First-principles data

- MgPdTe (F-43m): LDA mean atomic volume 20.4 Å³ per atom
- α-Bi2O3 (P21/c), Pb on Bi's site, site 4e at 0.02 0.18 0.36: r²SCAN with HSE06 band edges zero-phonon line for electron capture in charge state 0 2.68 eV, Franck-Condon shift d_FC for capture of an electron by a center of charge 0 0.79 eV, mean phonon energy E_ph for capture of an electron by the 0 charge state 48 meV, Huang–Rhys factor (lower bound) for electron capture in the 0 charge state 16.6, classical barrier for electron capture by multiphonon emission at a center of charge 0 1.12 eV, luminescence band maximum for radiative capture of an electron by the defect with charge 0 1.88 eV
- bixbyite In2O3 (Ia-3), interstitial H next to interstitial O: HSE06 binding energy E_b for (H_i-O_i)^• formed from H_i^• + O_i^× (energy cost of separating the pair) 0.15 eV
- LiMg6ScO8 (Fm-3m): r²SCAN+rVV10 net magnetization 0.00 μ_B/atom
- potassium sulphide (P6_3/mmc): r²SCAN+rVV10 K 3p orbital occupancy per atom 6.0, K 3p-band center vs. VBM (occupied states) -13.83 eV, S 3p orbital occupancy per atom 5.4, S 3p-band center vs. VBM (occupied states) -0.81 eV
- Zr3(AsO4)4(O2)2 (P-1), (010) face, terminated by O over O and O, from the bulk band edges: HSE06 VBM depth below vacuum 9.58 eV
- MgCdZn2S4 (I-42m), +1.5% uniaxial strain along [110]: WC calculated band gap 1.88 eV
- cubic RuAl (110) on top of cubic La2O3 (110): r²SCAN+rVV10 (remark: this method failed a lab check: work of separation) work of separation per unit area 1.41 J m-2
- BaCu2O3 (Cmmm): GW (G₀W₀@r²SCAN) QP weight at the VBM 0.67, quasiparticle renormalization factor Z at the CBM 0.65
- Zn4Ge5As6Po (F-43m): r2SCAN ρ 5.63 g/cm^3, decomposition energy ΔE_d (compound minus competing phases) 62 meV per atom, cohesive energy 2.94 eV atom⁻¹, N(E_F) 0.06 per eV per atom
- K2InCrF6 (Pmmn): r²SCAN+U E_hull 65 meV per atom, ρ 3.28 g/cm^3
- Fm-3m NbC(100) on Fm-3m CaO(100), fit 2: r²SCAN+rVV10 (remark: this method failed a lab check: work of separation) work of separation per unit area 0.654 J m-2
- CrPt6Sn (P4/mmm): r2SCAN EFG asymmetry (Cr) 0.00, zz component of the Sn electric-field-gradient tensor in its principal axis system 0.99 ×10²¹ V/m², EFG asymmetry (Sn) 0.00
- YHfSbO6 (P-31c), electrons: r²SCAN + SOC thermoelectric power (TEP) at 600 K with doping of 1e+18 per cubic centimetre -559 uV/K, thermoelectric power (TEP) at 600 K with doping of 1e+19 per cubic centimetre -365 uV/K, thermoelectric power (TEP) at 600 K with doping of 1e+20 per cubic centimetre -200 uV/K, thermoelectric power (TEP) at 600 K with doping of 1e+21 per cubic centimetre -123 uV/K
- Li8Mn2Fe2O11 (P1): r²SCAN+U Mn–O nearest-neighbor distance 1.78 Å, Li–O nearest-neighbor distance 1.88 Å, Fe–O nearest-neighbor distance 1.90 Å
- BiScO3 (R-3), at 300 K: r2SCAN median free path of the heat carriers 16 nm, median group velocity of heat-carrying phonons 2.4 km/s, median phonon scattering time for heat-carrying modes 6.4 ps
- Cu3Nb4O12 (Im-3): r2SCAN mean atomic volume 11.3 Å³ per atom
- SrSbAs (P2_1/m): r²SCAN+rVV10 As 4p orbital occupancy per atom 3.9, centroid of the occupied As 4p PDOS (E_F = 0) -2.92 eV
- TiNbSi (Pnma): r2SCAN L* (CIELAB colour) 78, a* 0.00, CIELAB b* 3, C* 3
- InGaAl3As3Sb2 (C222): PBE0 calculated band gap 2.00 eV
- HZO (P2_1): HSE06 calculated band gap 5.74 eV
- Tl2SiS3 (P-1), Tl_S, site 2i at 0.13 0.51 0.23, in the growth that favours it most: r²SCAN+rVV10 with HSE06 band edges (remark: further charges may be stable) charge-state +3 formation energy (E_F at the VB maximum) -1.45 eV, charge-state +2 formation energy (E_F at the VB maximum) -0.73 eV, charge-state +1 formation energy (E_F at the VB maximum) 0.03 eV, charge-state 0 formation energy (E_F at the VB maximum) 1.90 eV, charge-state -1 formation energy (E_F at the VB maximum) 3.87 eV, charge-state -2 formation energy (E_F at the VB maximum) 6.38 eV
- MoReGaC (P-3m1): PET-OMat-S (machine-learned potential) Voigt–Reuss–Hill shear modulus 64.49 GPa, VRH Young's modulus 173.2 GPa, elastic constant C11 237.9 GPa, elastic constant C12 113.0 GPa, elastic constant C13 184.0 GPa, elastic constant C33 307.2 GPa
- W3O6(P2O7) (P21/m): r²SCAN+U transport spin polarization P_t 55 %
- NdCuSe2 (P2_1/c): r2SCAN average Bader volume of Nd 19.4 Å3, average Bader volume of Cu 14.1 Å3, average Bader volume of Se 28.2 Å3
- hexagonal GaN (11-20) on a hexagonal CaP (10-10) substrate: r²SCAN+rVV10 with HSE06 band edges valence band discontinuity ΔE_v (positive if higher in the film) -1.67 eV, conduction band discontinuity ΔE_c (positive if higher in the film) 0.50 eV
- Cs2Ce2CrSe6 (C2/m): r²SCAN+rVV10 zz component of the Cs electric-field-gradient tensor in its principal axis system -12.6 ×10²¹ V/m², EFG asymmetry (Cs) 0.21, Cs quadrupolar coupling magnitude 1.04 MHz, highest-frequency Cs NQR line 0.223 MHz, zz component of the Cr electric-field-gradient tensor in its principal axis system -1.09 ×10²¹ V/m², EFG asymmetry (Cr) 0.39
- Hf2PdCu3Al2 (P3m1): r2SCAN density of states at the Fermi energy 0.30 per eV per atom
- CeNdBr5 (P2_1/m): r²SCAN+rVV10 formation enthalpy -2.12 eV atom⁻¹
- C18Br6 (Fdd2): HSE06+D3(BJ) (remark: without LO-TO splitting) highest Γ-point phonon frequency 2272 cm^-1
- Sc5Cu2Ga5 (C2/m): r2SCAN position of the reflectivity dip 670 nm, R at the reflectance dip 51 %
- TiZrTa2Ge2 (I4mm): PBEsol lowest q = 0 optical phonon frequency ν_opt (minus sign if imaginary) 113.1 cm^-1